Computed values

Zr2NbIn (P4/mmm)
functional: r2SCAN+rVV10
conventional cell volume (Z = 1): 83.32 Å³
volume per atom: 20.83 Å³

NbPt4 (No. 87)
functional: vdW-DF2
cell volume: 174.4 Å³
number of formula units Z: 2
volume per atom: 17.44 Å³

KMoN2F4 (Cm)
functional: r2SCAN+U
cell volume: 506.2 Å³
number of atoms in the cell: 32

ruthenium aluminide (No. 99)
functional: r2SCAN
volume of the conventional unit cell: 107.9 Å³
number of atoms in the cell: 8

La2S2BrI (Pmm2)
functional: MACE-MPA-0+D3(BJ) (machine-learned potential)
remark: doubtful: it relaxed to a cell whose proportions differ from the given one's by over 8%
cell volume V (6 atoms): 207.0 Å³

TlAlF4 (P4/mmm)
functional: r2SCAN+rVV10
unit cell volume: 82.44 Å³
number of atoms in the cell: 6
volume per atom: 13.74 Å³

NaBa2Cu3S5 (C2/m)
functional: r2SCAN
conventional cell volume: 939.0 Å³
number of atoms in the cell: 44

B2 ScAg (Pm-3m)
functional: PBE
cell volume: 40.67 Å³
number of atoms in the cell: 2
volume per atom: 20.33 Å³

Mg2Si (Fm-3m)
functional: LDA
unit cell volume (Z = 4): 249.8 Å³
volume per atom: 20.82 Å³

Li2MgTl (No. 225)
functional: SCAN
unit-cell volume (Z = 4): 287.5 Å³

CrB (Cmcm)
functional: LDA
cell volume (Z = 4): 63.52 Å³

GdAg2 (No. 139)
functional: r2SCAN
volume of the conventional unit cell: 130.6 Å³
number of formula units Z: 2

KAs4O6I (No. 191)
functional: PET-MAD-S 1.6 (machine-learned potential)
unit-cell volume: 224.8 Å³
number of formula units Z: 1

GeIrSi (No. 62)
functional: PBEsol
unit cell volume: 183.8 Å³
number of formula units Z: 4
volume per atom: 15.32 Å³

Nb5IrB2 (No. 140)
functional: PBE
volume of the unit cell: 471.7 Å³
number of formula units Z: 4

HfTiSe2Te2 (No. 164)
functional: HSE06+D3(BJ)
unit cell volume: 142.4 Å³
number of atoms in the cell: 6